Calculated properties

[r2SCAN+D4] ScZr [No. 166]: E_form = 0.06 eV/atom
[PBEsol] K3NaMoWO8 [No. 156]: E_form = -2.16 eV/atom
[r²SCAN] Sc2ZrNiCu2In3 [Amm2]: E_form = -0.44 eV/atom
[r2SCAN+D3(BJ)] NaAlSi [P63/mmc]: E_form = -0.04 eV/atom
[r²SCAN] Ca2PdPtSn4 [Amm2]: E_form = -0.72 eV/atom
[r²SCAN] SrCu2 [No. 141]: E_form = -0.03 eV/atom
[r²SCAN] ZrNi4As2 [No. 136]: E_form = -0.57 eV/atom
[PBEsol] Ni2Sn [Fd-3m]: E_form = -0.06 eV/atom
[r²SCAN] Sc2NbRu5B2 [P4/mbm]: E_form = -0.61 eV/atom
[r²SCAN] NbBO4 [No. 88]: E_form = -2.60 eV/atom
[r²SCAN] Ni12Al11Si [No. 164]: E_form = -0.66 eV/atom
[PET-MAD-S 1.6 (machine-learned potential)] ZrW2N3 [No. 155]: E_form = -0.77 eV/atom
[r²SCAN] Ti6BiSb [No. 38]: E_form = -0.29 eV/atom
[r²SCAN] CsHf3Sb5 [P6/mmm]: E_form = -0.45 eV/atom
[r²SCAN] Pt6AuSn [No. 123]: E_form = -0.15 eV/atom
[r²SCAN] τ-manganese aluminum [No. 123]: E_form = -0.32 eV/atom; vs experimental value: MnAl (phase not stated): formation enthalpy = -43.4 kJ/mol
[LDA] Ag2PbS2Te [No. 44] (remark: doubtful: it includes the strain energy of another functional's geometry): E_form = -0.06 eV/atom
[r2SCAN+rVV10] Pb9TiO11 [No. 75]: E_form = -1.52 eV/atom
[r²SCAN] ScTiNi2Be18Si4 [No. 140]: E_form = -0.20 eV/atom
[r²SCAN] Ba8MgZn2 [No. 12]: E_form = -0.05 eV/atom
[r2SCAN+rVV10] CsHgInI4 [No. 11]: E_form = -0.85 eV/atom
[r2SCAN+U] triclinic potassium gadolinium double molybdate: E_form = -2.52 eV/atom
[HSE06] KBiO2 [No. 15]: E_form = -1.32 eV/atom
[r2SCAN+rVV10] AuInSe2 [No. 121]: E_form = -0.43 eV/atom
[r2SCAN+rVV10] Na2HfTe3 [No. 148]: E_form = -1.09 eV/atom
[r²SCAN] BaPt3P2 [No. 12]: E_form = -0.95 eV/atom
[HSE06] Ba2Fe3O6(O2) [No. 23]: E_form = -1.92 eV/atom
[LDA] W3ReO12 [Cm] (remark: doubtful: it includes the strain energy of another functional's geometry): E_form = -2.39 eV/atom
[r²SCAN] Ba3Pd2In [No. 14]: E_form = -0.54 eV/atom
[r2SCAN+U] CuZrTiO5 [No. 19]: E_form = -2.86 eV/atom
[r²SCAN] Zn4Sn2SeTe5 [No. 156] (remark: doubtful: it includes the strain energy of another functional's geometry): E_form = -0.26 eV/atom
[r²SCAN] Sc3InO [No. 47]: E_form = -1.54 eV/atom